r2SCAN with spin–orbit coupling run on rhombohedral bismuth scandium selenide (BiScSe3) (R3m, no. 160) (remark: The undoped crystal's own electrons and holes change the coefficient by 10 μV/K or more up to 10¹⁸ per cm³ at 600 K and up to 10¹⁹ at 900 K, and the second set's often at heavier doping and lower temperature too. Those values hang on the gap, and on giving electrons and holes the same relaxation time. r2SCAN usually makes a gap too narrow. HSE06 gives these bands a gap of 0.65 eV) finished: thermopower S (undoped, a direction, 300 K) = -180 uV/K, thermopower S (undoped, a direction, 900 K) = -38 uV/K, thermopower S (undoped, c direction, 300 K) = 453 uV/K, thermopower S (undoped, c direction, 600 K) = 362 uV/K, thermopower S (undoped, c direction, 900 K) = 331 uV/K
r2SCAN with spin–orbit coupling run on orthorhombic Ag2SiSe3 (Cmc2_1, no. 36) (remark: The undoped crystal's own electrons and holes change the coefficient by 10 μV/K or more up to 10¹⁸ per cm³ at 900 K, and the second set's often at heavier doping and lower temperature too. Those values hang on the gap, and on giving electrons and holes the same relaxation time. r2SCAN usually makes a gap too narrow. HSE06 gives these bands a gap of 1.47 eV) finished: thermopower S (undoped, a direction, 600 K) = -134 uV/K, thermopower S (undoped, a direction, 900 K) = -82 uV/K, Seebeck coefficient Sb of the undoped material at 600 K = -665 uV/K, Seebeck coefficient Sb of the undoped material at 900 K = -435 uV/K, thermopower S (undoped, c direction, 600 K) = -719 uV/K, thermopower S (undoped, c direction, 900 K) = -491 uV/K